Computed values

With r2SCAN+rVV10, we obtain for Ba₃ClInSe₄ (space group No. 140) a unit cell volume (Z = 4) of 1101 Å³.
With PBEsol, we obtain for IrNbPb (space group No. 216) a unit cell volume (12 atoms) of 243.9 Å³.
Calculations on Cd₄S₂SeTe (space group No. 38) with SevenNet-0 (machine-learned potential) yield a unit cell volume of 944.9 Å³ and a number of atoms in the cell of 32.
With r2SCAN+rVV10, we obtain for F₁₂NiSb₂ (space group No. 2) a unit cell volume (Z = 1) of 185.6 Å³ and a volume per atom of 12.37 Å³.
Calculations on NiO₂ (space group No. 166) with r2SCAN+rVV10 yield a unit cell volume (hexagonal axes, Z = 3) of 87.30 Å³ and a volume per atom of 9.700 Å³.
Calculations on rocksalt OZn (space group No. 225) with PBEsol yield a unit cell volume (8 atoms) of 78.08 Å³.
Calculations on HfGaB4 (space group Immm) with MACE-MPA-0 (machine-learned potential) yield a unit cell volume of 117.6 Å³, a number of formula units Z of 2 and a volume per atom of 9.797 Å³.
Calculations on HgMnNi₂ (space group No. 225) with PET-OMat-S (machine-learned potential) yield a unit cell volume of 223.6 Å³ and a number of atoms in the cell of 16.
With r2SCAN, we obtain for Ba₅Bi₂O₂ (space group No. 62) a unit cell volume (Z = 4) of 1299 Å³.
Calculations on MoPt₃Ru₃Ta (space group No. 187) with PET-OMAD-S (machine-learned potential) yield a unit cell volume (Z = 1) of 115.8 Å³.
Calculations on Ir₃Na₄RuSi₄ (space group No. 111) with r2SCANh yield a unit cell volume of 227.6 Å³ and a number of atoms in the cell of 12.
With LDA, we obtain for AlGaK₂S₄ (space group No. 5) a unit cell volume of 443.8 Å³ and a number of formula units Z of 2.
Calculations on AsNaSr (space group No. 216) with SOGGA yield a unit cell volume (12 atoms) of 362.7 Å³ and a volume per atom of 30.22 Å³.
Calculations on In₂O₇Ti₂ (space group No. 12) with r2SCAN yield a unit cell volume (22 atoms) of 301.2 Å³.
With r2SCAN, we obtain for Ag₂Y (space group No. 74) a unit cell volume of 263.0 Å³ and a number of formula units Z of 4.
Calculations on CaO₆Sr₂W (space group No. 14) with LAK yield a unit cell volume of 282.4 Å³ and a number of atoms in the cell of 20.
Calculations on O₅Sc₂Sr₂ (space group No. 123) with SevenNet-l3i5+D3(BJ) (machine-learned potential) yield a unit cell volume of 130.3 Å³ and a number of atoms in the cell of 9.
Calculations on Li6PO5Cl (space group F-43m) with BEEF-vdW yield a unit cell volume (Z = 4) of 566.5 Å³.
Calculations on CoCsFeO₄ (space group No. 5) with r2SCAN+U yield a unit cell volume of 509.3 Å³, a number of atoms in the cell of 28 and a volume per atom of 18.19 Å³.
With r2SCAN, we obtain for LaP₂Tc₂ (space group No. 139) a unit cell volume of 178.4 Å³ and a number of atoms in the cell of 10.
With PBE, we obtain for GeMg₄O₁₂SiSn₂ (space group No. 146) a unit cell volume (hexagonal axes, 60 atoms) of 623.9 Å³ and a volume per atom of 10.40 Å³.
With r2SCAN+rVV10, we obtain for AuBa₂IO₂ (space group No. 139) a unit cell volume of 294.4 Å³ and a number of atoms in the cell of 12.
With LDA, we obtain for Sc4GeTe3 (space group Pm-3m) a unit cell volume of 181.2 Å³ and a number of formula units Z of 1.
With r2SCAN, we obtain for glaserite-type K₃O₈V₂Yb a unit cell volume of 224.4 Å³ and a number of atoms in the cell of 14.